We ran HSE06 hybrid DFT on Na₄SrSi₃O₉ in R32 and found that its theoretical direct gap Eg^dir is 6.06 eV and its theoretical Eg^SOC is 6.05 eV.
We ran HSE06 hybrid DFT on Bi₂TeS₂ in R3m and found that its theoretical direct gap Eg^dir is 1.15 eV.
When RbKTl₂Te₂ in P-3m1 is calculated with r2SCAN+rVV10, the theoretical direct gap Eg^dir is 1.84 eV and the theoretical Eg^SOC is 1.19 eV.
When Tl₃Sm₂BiSe₆ in C2/m is calculated with HSE06 hybrid DFT (remark: 4f levels left out), the theoretical direct gap Eg^dir is 2.09 eV.